Within DFT-r2SCAN, tetragonal Au1 Rh4 Y5 in P4/mmm, No. 123 is found to have a V/N of 20.6 A^3/atom.
Within PBEsol+DMFT, cubic Ga6 Mo1 in Fm$\bar{3}$m, No. 225 is found to have a largest long-lived d-shell local moment in the paramagnetic state of 0.297 μ_B, a maximum short-time (τ = 0) d-shell moment of 1.791 μ_B and a quasiparticle mass renormalization of 1.089.
P replacing Si (P$_\text{Si}$) in orthorhombic Cd1 Cu2 Se2 Si1 Te2 in Fmm2, No. 42 was studied in r2SCAN+rVV10 with HSE06 band edges, where its 0–0 transition energy for hole capture starting from charge state 0 equals 0.74 eV, its Franck–Condon relaxation energy on hole trapping by the 0 charge state equals 0.19 eV, its average phonon energy for hole capture in charge state 0 equals 16 meV, its lower bound on the Huang–Rhys factor S for hole capture in charge state 0 equals 12.1, its classical NMP hole-capture barrier (initial charge state 0) equals 0.38 eV and its peak emission energy E$_{em}$ for hole capture at charge 0 (if radiative) equals 0.55 eV.
Within DFT-r2SCAN, orthorhombic Au2 Li1 in Cmcm, No. 63 is found to have a number of electrons in occupied 5d states per Au atom of 9.8 and an Au 5d-band center vs. E$_F$ (occupied states) of -4.44 eV.
Within r2SCAN + spin-orbit coupling, holes in orthorhombic Bi1 N1 O4 in Aem2, No. 39 (remark: The holes are so heavy that they may hop rather than move in bands, which the calculation assumes) is found to have a max. power factor/τ (T = 300 K) of 21 ×10¹⁰ W/(m K² s), a max. power factor/τ (T = 600 K) of 25 ×10¹⁰ W/(m K² s) and a max. power factor/τ (T = 900 K) of 25 ×10¹⁰ W/(m K² s).
Within MS-B86bl, tetragonal Co2 Cr1 Ge1 in P4/mmm, No. 123 is found to have a net magnetic moment μ of 1.00 μ_B/atom.
Within DFT-r2SCAN, monoclinic Ba2 Hf3 O8 in C2/m, No. 12 is found to have an elastic constant C$_{11}$ of 146 GPa, an elastic constant C$_{12}$ of 59.8 GPa, an elastic constant C$_{13}$ of 81.8 GPa, an elastic constant C$_{22}$ of 212 GPa, an elastic constant C$_{23}$ of 99.3 GPa and an elastic constant C$_{33}$ of 193 GPa.
Within DFT (LDA), orthorhombic Ca3 Sr3 Zn2 in Pmmm, No. 47 (periodic 1/1 multilayer) (remark: doubtful: it includes the strain energy of another functional's geometry) is found to have an E$_{form}$ of 0.05 eV atom⁻¹.
Co replacing Ca (Co$_\text{Ca}$) in brownmillerite-type Ca$_2$Al$_2$O$_5$ (site fraction 1/8) was studied in DD-r2SCANH, where its calculated largest gap near E$_F$ equals 6.885 eV, its calculated gap between the highest occupied and lowest unoccupied levels equals 6.885 eV, its total spin moment m$_s$ of the cell equals 3 μ_B and its largest local spin magnetic moment μ$_{spin}$ equals 2.752 μ_B.
Within DFT-r2SCAN, tetragonal Cu2 Ga1 Ti2 in P4/mbm, No. 127 (remark: metallic, and in good metals electrons carry most of the heat) is found to have a bulk/shear modulus ratio of 2.42, a longitudinal wave speed c$_L$ of 5.63 km/s, a v$_t$ of 2.91 km/s, an average sound velocity of 3.25 km/s, a Debye temperature T$_D$ of 397 K and a minimal lattice thermal conductivity (k$_{min}$) of 1.1 W m-1 K-1.
Within r2SCAN+rVV10, In2TaNb2S6 in R32 is found to have a minimum Nb–S interatomic distance of 2.48 Å, a minimum Ta–S interatomic distance of 2.48 Å and a minimum In–S interatomic distance of 2.85 Å.
Within DFT-r2SCAN, hexagonal Au1 Pd1 Rh1 Zn3 Zr3 in P$\bar{6}$, No. 174 is found to have a magnitude of the Zn quadrupole coupling constant of 7.53 MHz and a frequency of the uppermost Zn NQR line of 1.99 MHz.
Within DFT-r2SCAN, ScAlN2 in C2/m is found to have a cell length a of 10.58 Å, a lattice parameter b of 3.468 Å, a c lattice constant of 6.183 Å, a mass per unit volume of 3.584 g/cm^3, a nearest-neighbor distance averaged over all atoms of 1.968 Å and a conventional unit cell angle β of 125.3 degrees.
Within DFT-r2SCAN, monoclinic Ba9 La2 O36 Ti12 in Cm, No. 8 is found to have a maximum thickness-mode coupling k_t² for longitudinal bulk acoustic waves of 50.1 %, a highest longitudinal piezoelectric stress constant of 9.75 C m⁻², a maximum effective transverse piezoelectric coefficient e$_{31}$,f of 21.64 C m⁻², a g$_{33}$,max of 106.9 mV m/N, a maximum piezoelectric energy-harvesting FOM (e$_{31}$,f)²/(ε_0ε_r) of 130.7 GPa and a hydrostatic charge constant (d$_h$) of 41.6 pC/N.
Within DFT-r2SCAN, monoclinic Ag2 Ba3 Ca2 in C2/m, No. 12 is found to have a μ$_{0M}$ of 0.012 T and a spin polarization P at the Fermi energy of -2 %.
hexagonal Ba1 Cu1 P1 in P6$_3$/mmc, No. 194 was studied in DFT-r2SCAN, where its reflectance at 450 nm equals 36 %, its reflectance at 550 nm equals 41 %, its reflectance at 633 nm equals 44 % and its reflectance at 650 nm equals 44 %.
Within DFT-r2SCAN, alpha-Sn in Fd$\bar{3}$m, No. 227 (T/K = 300) is found to have a median mean free path of heat-carrying phonons of 520 nm, a median group speed of heat-conducting phonon modes of 1.9 km/s and a median lifetime of the phonons responsible for heat conduction of 270 ps.
Within DFT-r2SCAN, rhombohedral As1 Ga7 N2 P4 in R3m, No. 160 is found to have a cell length a of 3.703 Å, a c lattice constant of 63.56 Å, a mass per unit volume of 4.718 g/cm^3 and a nearest-neighbor distance averaged over all atoms of 2.195 Å.
Within DFT-r2SCAN, CuAl$_5$S$_8$ thiospinel (T/K = 600) is found to have a median mean free path of heat-carrying phonons of 39 nm, a median group speed of heat-conducting phonon modes of 3.9 km/s and a median lifetime of the phonons responsible for heat conduction of 9.8 ps.
rhombohedral B6 Cd1 O18 Sn1 Sr6 in R$\bar{3}$, No. 148 was studied in DFT-r2SCAN, where its r2SCAN E$_g$ w/o SOC equals 4.45 eV.
a hexagonal VB$_2$(10$\bar{1}$2)/cubic CdSe(110) stack was studied in r2SCAN+rVV10 (remark: this method failed a lab check: work of separation), where its interfacial work of separation equals 2.14 J/m².
orthorhombic Cd1 S2 Zn1 in Pmc2$_1$, No. 26 was studied in DFT-r2SCAN, where its energy above the hull (EAH) equals 13 meV per atom, its crystal binding energy relative to isolated atoms equals 3.00 eV atom⁻¹ and its mass per unit volume equals 4.50 g/cm^3.
Within DFT-r2SCAN, monoclinic H1 In1 Li2 O8 P2 in P2$_1$, No. 4 is found to have a zz component of the In electric-field-gradient tensor in its principal axis system of 4.57 ×10²¹ V/m², an EFG asymmetry parameter η at the In site of 0.78, a magnitude of the In quadrupole coupling constant of 85.3 MHz, a frequency of the uppermost In NQR line of 13.5 MHz, a zz component of the H electric-field-gradient tensor in its principal axis system of 1.73 ×10²¹ V/m² and an EFG asymmetry parameter η at the H site of 0.17.
Li3IrF7 in Cm was studied in DFT-r2SCAN, where its density of states effective mass for electrons equals 18 m₀, its effective density of states at the conduction band edge at room temperature equals 2e+21 per cm³, its splitting between the lowest CB and the next like-spin CB equals 2.85 eV, its ΔE from CBM to opposite-spin CBM equals 2.67 eV, its valence-band hole effective mass equals 24 m₀ and its hole density-of-states effective mass equals 9.9 m₀.
Within SCAN, tetragonal I1 Lu3 O4 in P4/mmm, No. 123 is found to have an E$_{form}$ of -3.40 eV atom⁻¹.
trigonal F6 Ni2 Sr1 in P$\bar{3}$1m, No. 162 was studied in r2SCAN+U, where its bulk/shear modulus ratio equals 2.74, its longitudinal wave speed c$_L$ equals 5.26 km/s, its v$_t$ equals 2.61 km/s, its average sound velocity equals 2.93 km/s, its Debye temperature T$_D$ equals 363 K and its minimal lattice thermal conductivity (k$_{min}$) equals 1.0 W m-1 K-1.
a tetragonal SmSF(001)/rhombohedral Th$_3$N$_4$(0001) stack was studied in r2SCAN+rVV10, where its interfacial work of separation equals 1.10 J/m², its shortest distance across the interface equals 2.18 Å and its interface dipole equals 0.65 eV.
GdTeF in P4/nmm was studied in SevenNet-l3i5+D3(BJ) (machine-learned potential), where its lowest optical-branch frequency at the BZ center (negative for an imaginary mode) equals 59.43 1/cm.
cubic Cu6 Mg1 O8 in Fm$\bar{3}$m, No. 225 was studied in DFT-r2SCAN, where its root-mean-square displacement of Cu along one axis at 0 K equals 0.039 Å, its root-mean-square displacement of Mg along one axis at 0 K equals 0.053 Å and its root-mean-square displacement of O along one axis at 0 K equals 0.054 Å.
Within DFT-HSE06, triclinic Ag1 P3 Si16 Sn12 in P1, No. 1 is found to have a calculated electronic band gap of 0.20 eV.
triclinic Co2 La7 Li1 O16 Sr1 in P1, No. 1 was studied in r2SCAN+U, where its Curie–Weiss temperature equals 1.5 K.
monoclinic Ag1 Cu4 O12 P3 in C2/c, No. 15 was studied in DFT-r2SCAN, where its density of states effective mass for electrons equals 9.8 m₀, its effective density of states at the conduction band edge at room temperature equals 7.7e+20 per cm³, its splitting between the lowest CB and the next like-spin CB equals 0.00 eV, its hole density-of-states effective mass equals 21 m₀, its N$_v$ at room temperature equals 2.4e+21 per cm³ and its VB1–VB2 splitting in the spin channel of the VBM equals 0.00 eV.